Calculated properties

compound  space group  system  functional  remark  result
TiNbCN  I$\bar{4}$m2  -  HSE06 hybrid DFT  doubtful: it includes the strain energy of another functional's geometry  formation enthalpy -1.19 eV atom⁻¹
MnAl$_{3}$  I4/mmm  -  r2SCAN meta-GGA  -  modulus of rigidity (G) 72 GPa; E 166 GPa
β-SeO2  Pmc21  holes  HSE06 + spin-orbit coupling  -  thermoelectric power (TEP) at 300 K with doping of 1e+18 per cubic centimetre 619 μV K⁻¹; thermoelectric power (TEP) at 300 K with doping of 1e+19 per cubic centimetre 422 μV K⁻¹; thermoelectric power (TEP) at 300 K with doping of 1e+20 per cubic centimetre 230 μV K⁻¹; thermoelectric power (TEP) at 300 K with doping of 1e+21 per cubic centimetre 86 μV K⁻¹
Li$_{3}$PuO$_{4}$  I4/mmm  -  HSE06 hybrid DFT  doubtful  calculated energy band gap 0.00 eV
PTO  Imma  -  HSE06 hybrid DFT  -  maximum zone-centre vibrational frequency of the computational cell 822.9 cm⁻¹
C12H2AgBr2N4  P-1  -  r²SCAN+rVV10  -  hole mass 10° off the ab-plane normal 1.2 m0; hole effective mass at 11° from the normal to the ac plane 2.2 m0; hole effective mass at 6° from the a axis 6.5 m0
scandium(III) selenide  Immm  -  DFT (PBEsol)  without LO-TO splitting  top zone-centre optical mode 277 cm⁻¹
Cu$_{3}$TiO$_{4}$  P2$_{1}$/c  -  r²SCAN+U  -  energy separation to the next valence band of the same spin 0.00 eV
tungstenite (tungsten disulphide)  P6$_{3}$/mmc  N$_\text{i}$ defect  DD-RSH-CAM  -  transition level ε(0/-) measured from the VBM 0.82 eV; transition level ε(0/-) measured down from the CBM 0.80 eV
Sc$_{2}$Re$_{3}$Al  P6$_{3}$/mmc  -  r2SCAN meta-GGA  -  formation enthalpy -0.44 eV atom⁻¹
BaYAgTeSe$_{2}$  Cmcm  electrons in the conduction band  HSE06 + spin-orbit coupling  -  thermoelectric power (TEP) at 900 K with doping of 1e+18 per cubic centimetre -608 μV K⁻¹; thermoelectric power (TEP) at 900 K with doping of 1e+19 per cubic centimetre -411 μV K⁻¹; thermoelectric power (TEP) at 900 K with doping of 1e+20 per cubic centimetre -219 μV K⁻¹; thermoelectric power (TEP) at 900 K with doping of 1e+21 per cubic centimetre -74 μV K⁻¹
RbBi$_{2}$F$_{8}$  C2/m  -  r2SCAN meta-GGA  -  R(450 nm) 6 %; R(550 nm) 6 %; R(633 nm) 6 %; R(650 nm) 5 %
BaYCuFeO5  P4mm  at 300 K  r²SCAN+U  -  median heat-carrier speed in the least thermally conductive direction 2.1 km/s; τ$_{median}$ of heat carriers along the axis of smallest κ 16 ps
AuBi  P6$_{3}$/mmc  -  r²SCAN+rVV10  -  cell volume per atom 25.2 Å³ per atom
Fe2SiS4  Pnma  -  r2SCAN meta-GGA  -  energy separation to the next valence band of the same spin 0.00 eV
La$_{21}$Cr$_{8}$C$_{12}$Sb$_{7}$  Fm$\bar{3}$m  -  r2SCAN meta-GGA  -  net magnetic moment μ 0.03 μB per atom
TiTa2  P-3m1  -  r²SCAN+D4  -  modulus of rigidity (G) 53 GPa; E 143 GPa
Sc$_{3}$SeBr$_{7}$  P3m1  -  r²SCAN+rVV10  -  principal EFG component V$_{zz}$ at the Sc site 0.28 ×10²¹ V/m²; (V$_{xx}$ − V$_{yy}$)/V$_{zz}$ at the Sc site 0.76; Sc quadrupolar coupling constant C$_{Q}$ (absolute value) 1.47 MHz; max. NQR freq. (Sc) 0.296 MHz; principal EFG component V$_{zz}$ at the Se site 0.33 ×10²¹ V/m²; (V$_{xx}$ − V$_{yy}$)/V$_{zz}$ at the Se site 0.00
Cd$_{5}$Al$_{6}$O$_{14}$  Cmc2$_{1}$  -  HSE06 hybrid DFT  -  calculated energy band gap 3.46 eV
NaSr2YF8  I-4m2  -  r2SCAN meta-GGA  -  principal EFG component V$_{zz}$ at the Na site -0.193 ×10²¹ V/m²; (V$_{xx}$ − V$_{yy}$)/V$_{zz}$ at the Na site 0.00; Na quadrupolar coupling constant C$_{Q}$ (absolute value) 0.485 MHz; max. NQR freq. (Na) 0.243 MHz; principal EFG component V$_{zz}$ at the Y site -0.199 ×10²¹ V/m²; (V$_{xx}$ − V$_{yy}$)/V$_{zz}$ at the Y site 0.00
barium aluminum tantalate  R$\bar{3}$m  -  r2SCAN meta-GGA  -  √⟨u²⟩ per Cartesian component for Ba at 0 K 0.036 angstrom; √⟨u²⟩ per Cartesian component for Al at 0 K 0.044 angstrom; √⟨u²⟩ per Cartesian component for Ta at 0 K 0.027 angstrom; √⟨u²⟩ per Cartesian component for O at 0 K 0.056 angstrom
Mg4Rh3Pd  I4/mmm  -  r2SCAN meta-GGA  -  R(450 nm) 53 %; R(550 nm) 59 %; R(633 nm) 61 %; R(650 nm) 61 %
W$_{2}$MoS$_{5}$Te  P3m1  neutral V$_\text{S}$ defect (site 3 of 5), pure-element reservoirs, 36-atom supercell  HSE06+D3(BJ)  doubtful: it includes the strain energy of another functional's geometry  formation energy E$_{f}$ 4.28 eV
cadmium telluride  -  W$_\text{Cd}$ defect  HSE06 hybrid DFT  -  emission linewidth at 300 K for electron capture by the +2 charge state 0.30 eV
Zn$_{2}$TeSe  Cm  V$_\text{Se}$ defect, Wyckoff site 2a, x = 0.93, y = 0, z = 0.29  r²SCAN+rVV10 with HSE06 band edges  -  ZPL position for hole capture by a center of charge +1 1.30 eV; mean energy of the phonons coupled to hole capture by a centre of charge +1 12 meV; classical barrier for nonradiative hole capture in charge state +1 0.02 eV
In$_{2}$GaSn  P4/mmm  -  r2SCAN meta-GGA  -  avg. Bader charge (In) 0.07 e; avg. Bader charge (Ga) -0.07 e; avg. Bader charge (Sn) -0.07 e
LaRuO4F  #12  -  r2SCAN meta-GGA  -  net magnetic moment μ 0.00 μB per atom
SrMg$_{5}$Sb$_{4}$  P$\bar{3}$m1  -  r²SCAN and r²SCAN+rVV10  -  static ε$_{r}$ 19.8
Na$_{2}$Mn$_{2}$VSe$_{6}$  C2/m  -  r2SCAN meta-GGA  -  transport spin polarization P$_{t}$ 100 %
RbLiCdS$_{2}$(0 1 0) surface  C2/m  8.4-Å-thick slab  DFT (PBEsol)  -  γ$_{surf}$ 0.42 J/m²
RbLiCd$_{3}$O$_{4}$  Cm  -  HSE06 hybrid DFT  -  calculated minimum direct band gap 2.090 eV
LaPdPtIn  P$\bar{3}$m1  -  r2SCAN meta-GGA  -  principal EFG component V$_{zz}$ at the La site -7.76 ×10²¹ V/m²; (V$_{xx}$ − V$_{yy}$)/V$_{zz}$ at the La site 0.00; La quadrupolar coupling constant C$_{Q}$ (absolute value) 38.6 MHz; max. NQR freq. (La) 8.28 MHz; principal EFG component V$_{zz}$ at the Pd site 3.67 ×10²¹ V/m²; (V$_{xx}$ − V$_{yy}$)/V$_{zz}$ at the Pd site 0.00